[HSE06] Li2SrI4 (C2/m), on the lattice of Li2CaI4: computed E_gap = 5.00 eV
[HSE06] GaAsS3 (Cmc21, no. 36): computed E_gap = 2.04 eV
[r²SCAN+SOC] ScSbTe (P4/nmm, no. 129): computed E_gap = 0.00 eV
[r²SCAN+rVV10] Ba-Cu-Bi compound BaCu2Bi2 (P4/nmm, no. 129): computed E_gap = 0.00 eV
[HSE06] Ba2Cu2ZrSe5 (C2/m): computed E_gap = 0.70 eV
[r²SCAN+U] AcFe2RhO6(O2) (P2/m, no. 10): computed E_gap = 0.09 eV
[r²SCAN] Mn-Fe-Co-Pt compound MnFe3Co3Pt (Pmm2, no. 25), +0.8% biaxial strain in the (010) plane: computed E_gap = 0.00 eV
[HSE06] MgCr0.25Mo0.75O4 (C2/m, no. 12), random solid solution: computed E_gap = 4.06 eV